Simulation summary

MoSeTe [P-6m2]
functional: rev-vdW-DF2
conventional cell volume: 136.8 Å³
number of atoms in the cell: 6

HfNb2Ru3N6 [P312]
functional: r²SCAN
conventional cell volume: 125.2 Å³
number of formula units Z: 1